Al3Co (Immm) was studied in PBEsol+DMFT, where its γ equals 3.748 mJ/(mol K²).
When AgGaSe2 (I-42d) is measured, the standard entropy is 159.6 J/(mol K) (298 K, EMF). Within a learned potential, harmonic, on a structure that the potential relaxed and DFT didn't, chalcopyrite AGSe (AgGaSe2) (I-42d) (element: Se) is found to have an upper-to-lower edge frequency ratio of the lowest phonon band gap (machine-learning potential, 1 if no gap) of 1.05, a zero-point vibrational energy (ZPVE) from a machine-learning interatomic potential of 27.0 meV/atom, a S_vib (298 K, MLIP) of 160.0 J/(mol K), a Se-projected average phonon frequency ⟨ω⟩ (ML potential) of 161 cm⁻¹ and a MLIP-predicted per-axis RMS thermal displacement of Se atoms at 298 K of 0.123 angstrom.
Within r2SCAN+U, trigonal MoNb2Ba3O9 (P-3m1) is found to have a constant-volume heat capacity (Cv, 50 K) of 56 J/(mol K), a constant-volume heat capacity (Cv, 100 K) of 142 J/(mol K), a constant-volume heat capacity (Cv, 200 K) of 255 J/(mol K), a constant-volume heat capacity (Cv, 298 K) of 306 J/(mol K), a constant-volume heat capacity (Cv, 600 K) of 354 J/(mol K) and a constant-volume heat capacity (Cv, 1000 K) of 366 J/(mol K).
monoclinic Bi5Ag2Ca5 (C2/m) was studied in r2SCAN+rVV10, where its energy above the convex hull equals 53 meV/atom, its cohesive energy of the solid equals 3.25 eV per atom, its D(EF) equals 0.28 per eV per atom, its band-structure Sommerfeld coefficient γ_band equals 7.9 mJ/(mol K²), its D_calc equals 6.93 g/cm^3 and its ΔHf (incl. SOC) equals -0.721 eV per atom.
Within r2SCAN, hexagonal Sn2Al3RuSc3 (P-62m) is found to have an energy above the convex hull of 33 meV/atom, a cohesive energy of the solid of 4.64 eV per atom, a D(EF) of 0.28 per eV per atom, a band-structure Sommerfeld coefficient γ_band of 6.03 mJ/(mol K²), a D_calc of 5.22 g/cm^3 and a ΔHf (incl. SOC) of -0.681 eV per atom.
Within PBEsol+DMFT, orthorhombic WNb2TaS8 (Imm2) is found to have a γ of 20.33 mJ/(mol K²).
Experiment gives unstrained VN (B1, Fm-3m) a Sommerfeld coefficient of 8.6 mJ/(mol K²) (low-temperature specific heat). Within PBEsol+DMFT, tetragonal VN (vanadium mononitride) (I4/mmm) (on the lattice of MnN) is found to have a γ of 6.930 mJ/(mol K²).
Within r2SCAN, orthorhombic AgFe2Zr6 (Immm) is found to have an energy above the convex hull of 135 meV/atom, a cohesive energy of the solid of 5.11 eV per atom, a D(EF) of 0.85 per eV per atom, a band-structure Sommerfeld coefficient γ_band of 17.91 mJ/(mol K²) and a D_calc of 7.08 g/cm^3.